Computed values

formula & space group & system & method & remark & result \\
\hline
LiTaO3 & R3c & Mn migration by the interstitial mechanism, rhombohedral, charge +3, unpaired electrons: 4 & r2SCAN meta-GGA & - & migration barrier (within the (0 0 1) plane) 1.74 eV; upper bound on the migration barrier (in all three dimensions) 2.39 eV \\
indium oxide & - & migration of the C_{O}–Vac_{O} pair, bixbyite, neutral charge state & RPA+ on r²SCAN's orbitals & r2SCAN's barrier changed by -0.36 eV from the smaller supercell to the larger, so it may not be converged in the cell's size; this method missed its lab check & migration barrier (at least along [1 1 1]) 2.00 eV \\